First-principles data

hexagonal LaF$_{3}$ [P6$_{3}$/m]
functional: PET-MAD, harmonic, on a structure that the potential relaxed and DFT didn't
upper edge divided by lower edge of the lowest-frequency gap in the phonon spectrum computed with a machine-learning force field (1 without a gap): 1.06
vibrational zero-point energy calculated with a machine learning force field: 42.2 meV atom⁻¹
harmonic lattice entropy at 298 K from ML force field phonons: 106.0 J/(mol K)
measured: LaF3 (P-3c1): standard entropy 106.99 J/(mol K) (298 K)

ferroelectric LiNbO3 [R3c], at 16 GPa
functional: PET-OMAD-S (machine-learned potential)
min. optical phonon freq. at Γ (imag. as negative): 181.0 1/cm
orientation-averaged linear thermal expansion coefficient α$_{L}$(300 K): 9.977 ×10⁻⁶ K⁻¹
thermodynamic Grüneisen parameter γ$_{th}$ at 300 K: 1.606
isobaric heat capacity C$_{p}$ at T = 300 K: 90.25 J/(mol K)
entropy at 298.15 K: 76.55 J/(mol K)
measured: LiNbO3 (R3c) at ambient pressure: linear thermal expansion coefficient 11.1 10⁻⁶/K (polycrystal, 293 K); LiNbO3 (hexagonal, R3c) at ambient pressure: heat capacity 93 J/(mol K) (single crystal), standard entropy 85.4 J/(mol K) (298 K)

orthorhombic YRu$_{2}$B$_{2}$ [Fddd]
functional: r²SCAN, quasi-harmonic to first order, at constant pressure, with the electrons' part, if any
r2SCAN isobaric heat capacity at 300 K: 102.0 J/(mol K)

Heusler TiRu2Al [Fm-3m]
functional: PET-OMAD-S (machine-learned potential)
min. optical phonon freq. at Γ (imag. as negative): 213.5 1/cm
orientation-averaged linear thermal expansion coefficient α$_{L}$(300 K): 7.865 ×10⁻⁶ K⁻¹
thermodynamic Grüneisen parameter γ$_{th}$ at 300 K: 1.745
isobaric heat capacity C$_{p}$ at T = 300 K: 91.20 J/(mol K)
entropy at 298.15 K: 103.56 J/(mol K)

TlSe-type KInS2 [I4/mcm]
functional: r²SCAN, quasi-harmonic to first order, at constant pressure
r2SCAN isobaric heat capacity at 300 K: 96.0 J/(mol K)

orthorhombic BeSiO$_{3}$ [Aem2]
functional: r²SCAN, harmonic, at constant volume
C$_{v}$ (r2SCAN, harmonic, T = 298 K): 70.5 J/(mol K)

tetragonal CuBe$_{2}$InTe$_{4}$ [I$\bar{4}$]
functional: PBEsol, harmonic
upper edge divided by lower edge of the lowest-frequency gap in the PBEsol phonon spectrum (1 if none): 1.05
PBEsol zero-point energy: 36.4 meV atom⁻¹
vibrational contribution to the entropy at T = 298 K from DFT-PBEsol: 278.4 J/(mol K)

hexagonal Sc$_{3}$BSe$_{6}$ [P6$_{3}$/m], element: B
functional: a learned potential, harmonic, on a structure that the potential relaxed and DFT didn't
upper edge divided by lower edge of the lowest-frequency gap in the phonon spectrum computed with a machine-learning force field (1 without a gap): 1.18
vibrational zero-point energy calculated with a machine learning force field: 38.4 meV atom⁻¹
harmonic lattice entropy at 298 K from ML force field phonons: 329 J/(mol K)
centroid of the B partial VDOS from a machine-learned force field (MLFF): 571 1/cm
1D u$_{rms}$ (B, 298 K, ML potential): 0.093 Å